Computed values

[r²SCAN] LaAuAl6 (space group P4/mmm): mean Bader charge on lanthanum atoms = 1.38 e, mean Bader charge on gold atoms = -3.60 e, mean Bader charge on aluminum atoms = 0.47 e
[r2SCAN+U] BaNpTiO6 (space group P-31c): mean Bader charge on barium atoms = 1.71 e, mean Bader charge on neptunium atoms = 2.81 e, mean Bader charge on titanium atoms = 2.36 e, mean Bader charge on oxygen atoms = -1.14 e